Calculated properties

Calculations on Ti$_6$CuBi$_2$ in P-62m, No. 189 with r2SCAN meta-GGA (remark: With all its spins parallel, the crystal lies 7.7 meV per spin above this order in r2SCAN, which is far less than in the model. So its spins don't follow the model, and none of these values can be relied on) yield a Weiss temperature of -146 K.
With r2SCAN meta-GGA, we obtain for Ca$_6$MgO$_7$ in R-3m, No. 166 a magnetic moment per atom of 0.00 μB per atom.
Calculations on Mg$_2$TaWO$_6$ in R3, No. 146 with HSE06 hybrid DFT yield a calculated E$_{gap}$ of 2.38 eV.
Calculations on P6/mmm YSi2(10-10) on P42/nmc ZrO2(001) with r²SCAN+rVV10 yield a minimum distance across the interface d$_{min}$ of 1.74 Å and an interface dipole potential of 0.113 eV.
Calculations on the (101) facet of CaRhIn in Pnma, No. 62 (outermost layer CaRh, subsurface Ca) with r2SCAN meta-GGA yield an isotropic part of the surface stress tensor (positive for tension) of 0.8 N/m.
With r2SCAN meta-GGA, we obtain for NbNi$_3$Pt$_4$ in I4/mmm, No. 139 an incompressibility of 235 GPa.
Calculations on Hf$_6$Pd$_7$Ga$_{16}$ in Fm-3m, No. 225 with r2SCAN meta-GGA (remark: metallic, and in good metals electrons carry most of the heat) yield a Pugh ratio (K/G) of 2.61, a longitudinal wave speed c$_L$ of 4.47 km/s, a shear-wave speed c$_s$ of 2.25 km/s, a mean acoustic wave velocity of 2.52 km/s, a θ$_{Debye}$ of 296 K and a lower limit of lattice thermal conductivity of 0.78 W/mK.
Calculations on hcp Ru in P6$_3$/mmc, No. 194 (+2% strain along [1-100], no Poisson relaxation) with EAM (force field) yield a min. optical phonon freq. at Γ (imag. as negative) of 169.0 cm⁻¹.
With r²SCAN+rVV10, we obtain for HgGeS3 in P-1 a valence-band separation E$_{v1}$ − E$_{v2}$ of 0.15 eV.
With r²SCAN+rVV10, we obtain for RbAs$_4$O$_6$I in P6/mmm, No. 191 a ⟨q$_{Bader}$⟩(Rb) of 0.90 e, a ⟨q$_{Bader}$⟩(As) of 1.73 e, a ⟨q$_{Bader}$⟩(O) of -1.20 e and a ⟨q$_{Bader}$⟩(I) of -0.60 e.
With r2SCAN meta-GGA, we obtain for BaZr$_3$N$_4$ in P6$_3$/mmc, No. 194 a wavelength at the reflectance minimum of 530 nm and a reflectance R(λ$_{dip}$) of 7 %.
Calculations on Ni2W(CN)8 in I4/mcm with r2SCAN meta-GGA yield an average electron effective mass of 2.90 m_0.
With r²SCAN+U, we obtain for BaEuVO$_4$ in C2, No. 5 a calculated energy gap E$_g$ in the insulating spin channel of 2.85 eV.
With r2SCAN meta-GGA, we obtain for D022 TaNi$_3$ a largest phonon frequency in the Brillouin zone of 265 cm⁻¹, a first moment of the normalized phonon density of states of 187 cm⁻¹, a Debye characteristic temperature from the first moment of the phonon spectrum of 359 K, a widest phononic band gap of 0 cm⁻¹, a vibrational energy at 0 K of 34.8 meV/atom and an isochoric specific heat capacity (298 K) of 0.260 kJ/(kg K).
Calculations on Hg$_2$Cd$_2$SeTe$_3$ in Fmm2, No. 42 with DFT (PBEsol) yield a min. optical phonon freq. at Γ (imag. as negative) of 24.64 cm⁻¹, a lattice thermal conductivity at room temperature, averaged over x, y and z of 1.577 W/mK and an orientation-averaged phonon thermal conductivity at room temperature for isotopically pure material of 1.582 W/mK.
With r²SCAN with hybrid band edges, we obtain for amorphous Ga0.6Ba0.4O1.3 on 4H-SiC (remark: a learned potential made the glass) a valence band offset of the semiconductor with respect to the insulator of 2.181 eV.
Calculations on Ca$_3$Ga$_4$O$_9$ in Cmm2, No. 35 with r2SCAN meta-GGA yield a shear modulus of 43.8 GPa, a Young's modulus (Y) of 115 GPa, a Poisson's ratio of 0.31, a density of 4.24 g/cc, a bulk modulus (K) of 103 GPa and a universal elastic anisotropy (A$_U$) of 0.30.
With r2SCAN meta-GGA, we obtain for Ti$_2$AlO in P6$_3$/mmc, No. 194 a Fermi-level density of states of 0.60 per eV per atom.
With r2SCAN meta-GGA, we obtain for the (001) surface of Ca4Nb2O9 in P21/c (ending in half a plane of O over CaO, from the bulk band edges) an E$_{vac}$ − E$_{VBM}$ of 6.89 eV.
Calculations on Nb$_5$Ga$_4$ in P6$_3$/mcm, No. 193 with r2SCAN meta-GGA yield a root-mean-square displacement of Nb along one axis at 0 K of 0.035 Å and a root-mean-square displacement of Ga along one axis at 0 K of 0.039 Å.
Calculations on YSnBi2 in P4/mmm with r²SCAN+rVV10 yield a calculated E$_{gap}$ of 0.00 eV.
Calculations on Sc$_2$NiSn in P2$_1$/m, No. 11 with r2SCAN meta-GGA yield an orbital-resolved DOS at E$_F$ for Sc 3d (eV⁻¹ per Sc atom) of 0.43, an orbital-resolved DOS at E$_F$ for Ni 3d (eV⁻¹ per Ni atom) of 0.23, an orbital-resolved DOS at E$_F$ for Sn 5s (eV⁻¹ per Sn atom) of 0.009 and an orbital-resolved DOS at E$_F$ for Sn 5p (eV⁻¹ per Sn atom) of 0.13.
Calculations on Cl at the O position in C$_4$H$_4$BrN$_2$NaO$_3$ in C2/c, No. 15 (Wyck. 8f, x/a = 0.15, y/b = 0.36, z/c = 0.86) with r²SCAN+rVV10 with HSE06 band edges yield a zero-phonon energy for electron capture at a centre of charge +1 of 2.70 eV, a relaxation energy for electron capture in charge state +1 of 0.79 eV, an average phonon energy for electron capture in charge state +1 of 138 meV, a classical electron capture barrier for charge state +1 of 1.15 eV, a luminescence band maximum for radiative capture of an electron by the defect with charge +1 of 1.91 eV and an emission FWHM at room temperature for electron capture in charge state +1 of 0.78 eV.
Calculations on electron transport in Sn$_3$Se$_2$S$_2$ in C2/m, No. 12 with HSE06 with spin–orbit coupling yield a (PF/τ)_max (300 K, abs(S) ≥ 100 μV/K) of 4.4 ×10¹⁰ W/(m K² s), a (PF/τ)_max (600 K, abs(S) ≥ 100 μV/K) of 11 ×10¹⁰ W/(m K² s) and a (PF/τ)_max (900 K, abs(S) ≥ 100 μV/K) of 34 ×10¹⁰ W/(m K² s).